Calculated properties

orthorhombic Ga₄NP₂Sb in Pmm2 by r²SCAN -> cell volume V (Z = 1) 156.2 Å³, volume per atom 19.52 Å³
orthorhombic FeSb₂Sc₃Y₃ in Amm2 by r²SCAN -> cell volume V 440.0 Å³, number of atoms in the cell 18
La3PAs2 in Immm by BEEF-vdW -> cell volume V (Z = 2) 351.8 Å³
monoclinic Fe₃Ir₈ in C2/m by r²SCAN -> cell volume V (22 atoms) 301.6 Å³, volume per atom 13.71 Å³